Simulation summary

compound  space group  method  remark  result
Si–O–Li glass (21.3 at.% Si, 54.7 at.% O and 24 at.% Li)  -  r2SCAN+rVV10  a learned potential made the glass; this method failed its lab check; its conductivities tend to be low  Allen–Feldman κ at 100 K 0.468 W m⁻¹ K⁻¹; Allen–Feldman κ at 150 K 0.683 W m⁻¹ K⁻¹; Allen–Feldman κ at 200 K 0.837 W m⁻¹ K⁻¹; Allen–Feldman κ at 250 K 0.947 W m⁻¹ K⁻¹; Allen–Feldman κ at 400 K 1.13 W m⁻¹ K⁻¹; Allen–Feldman κ at 500 K 1.20 W m⁻¹ K⁻¹
LaWN3  Pmc21  PET-MAD-S 1.6 (machine-learned potential)  -  lowest zone-center optical phonon frequency (negative if imaginary) 29.29 cm-1
Mg4PtPdGe2  #187  DFT (PBEsol)  -  lowest zone-center optical phonon frequency (negative if imaginary) 69.21 cm-1
Ag4Zn2Al5  #12  DFT (r2SCAN)  -  intraband plasma frequency 5.56 eV; √⟨v_F²⟩ 9.95 ×10⁵ m/s; ρλ 17.1 ×10⁻¹⁶ Ω m²; ħω_p,min 5.19 eV; largest principal plasma frequency 6.13 eV; electrical resistivity times electron mean free path (ρ·λ) for transport along the best axis 15.1 ×10⁻¹⁶ Ω m²